Computed values

| formula | space group | functional | remark | Pugh ratio (K/G) | longitudinal elastic wave velocity (vl) [km s⁻¹] | speed of sound (transverse waves) [km s⁻¹] | average elastic wave velocity vm [km s⁻¹] | ΘD [K] | minimum lattice thermal conductivity [W/(m·K)] |
|---|---|---|---|---|---|---|---|---|---|
| α-AsLiO6U | - | r2SCAN | - | 2.07 | 3.77 | 2.05 | 2.28 | 282 | 0.75 |
| monoclinic Nb2PdTe6 | C2/m | r2SCAN+rVV10 | metallic, and in good metals electrons carry most of the heat | 1.94 | 2.78 | 1.54 | 1.71 | 169 | 0.36 |
| LaNiRhIn | Pmma | r2SCAN | metallic, and in good metals electrons carry most of the heat | 3.24 | 3.72 | 1.74 | 1.96 | 214 | 0.54 |
| tetragonal GaMn2Ta | P4/mmm | r2SCAN | metallic, and in good metals electrons carry most of the heat | 1.92 | 4.69 | 2.60 | 2.90 | 355 | 0.93 |
| orthorhombic Al10CaMn2 | Cmcm | r2SCAN | metallic, and in good metals electrons carry most of the heat | 1.38 | 7.00 | 4.25 | 4.70 | 551 | 1.3 |
| tetragonal ordered Hf0.75Zr0.25Fe | P4/mmm | r2SCAN | metallic, and in good metals electrons carry most of the heat | 1.90 | 4.69 | 2.61 | 2.90 | 346 | 0.88 |
| KSmTe2 | R-3m | r2SCAN+rVV10 | - | 1.58 | 3.35 | 1.96 | 2.17 | 196 | 0.37 |
| tetragonal europium orthovanadate | I4_1/amd | r2SCAN | - | 2.70 | 5.91 | 2.94 | 3.30 | 409 | 1.1 |
| In2GaAs3 | I-4m2 | r2SCAN+rVV10 | - | 1.94 | 4.42 | 2.44 | 2.72 | 273 | 0.59 |
| orthorhombic GeO4PbSr | P2_12_12_1 | r2SCAN | - | 1.69 | 4.20 | 2.41 | 2.68 | 319 | 0.80 |
| orthorhombic Al4BaNi | Pmma | r2SCAN | metallic, and in good metals electrons carry most of the heat | 1.30 | 5.31 | 3.28 | 3.61 | 391 | 0.87 |
| inverse weberite ZnFeF5·2H2O | - | r2SCAN+U | - | 1.97 | 5.73 | 3.15 | 3.52 | 485 | 1.4 |
| monoclinic Al2La8Pd | C2/m | r2SCAN | metallic, and in good metals electrons carry most of the heat | 2.67 | 3.03 | 1.51 | 1.70 | 161 | 0.34 |
| cubic Bi3La | Pm-3m | r2SCAN+rVV10 | metallic, and in good metals electrons carry most of the heat | 4.11 | 2.75 | 1.18 | 1.33 | 126 | 0.29 |
| monoclinic CuPtSe4 | P2/m | r2SCAN | metallic, and in good metals electrons carry most of the heat | 1.39 | 3.07 | 1.86 | 2.05 | 222 | 0.50 |
| orthorhombic Mg2PdY | Cmcm | r2SCAN | metallic, and in good metals electrons carry most of the heat | 2.29 | 4.70 | 2.47 | 2.76 | 293 | 0.68 |
| CuMg6ZnO8 | P4/mmm | r2SCAN | - | 1.51 | 8.57 | 5.09 | 5.63 | 796 | 2.4 |
| La3PN | P21/m | r2SCAN+rVV10 | - | 1.90 | 3.66 | 2.04 | 2.27 | 217 | 0.44 |
| Zr2V3Ir | P63/mmc | r2SCAN | metallic, and in good metals electrons carry most of the heat | 2.87 | 5.54 | 2.70 | 3.04 | 355 | 0.94 |
| tetragonal Bi2BrLuO4 | P4/mmm | r2SCAN | - | 1.77 | 3.88 | 2.20 | 2.45 | 283 | 0.70 |
| stannite BeCu2S4Sn | - | r2SCAN | - | 2.21 | 5.52 | 2.93 | 3.28 | 370 | 0.91 |
| monoclinic Au2La4PtRh | P2/m | r2SCAN | metallic, and in good metals electrons carry most of the heat | 2.71 | 3.26 | 1.62 | 1.82 | 178 | 0.39 |
| hexagonal ordered Sr0.5Ca0.5Cu2Al | P-6m2 | r2SCAN | metallic, and in good metals electrons carry most of the heat | 1.86 | 4.80 | 2.68 | 2.99 | 327 | 0.76 |
| CuFeP2O7 | P1 | r2SCAN+U | - | 2.47 | 6.62 | 3.40 | 3.81 | 510 | 1.5 |